First-principles data

compound  symmetry  lab value  functional  crystal density [g/cm3]  formation energy with respect to competing phases [meV/atom]
Sr2NiWO6  P21/c  Sr2NiWO6 (tetragonal double perovskite, I4/m): density = 6.97 g/cm³ (powder, nanostructure, 292 K, X-ray density, nanocrystalline, 49 nm crystallites, XRD Rietveld refinement)  r2SCAN  6.99  -35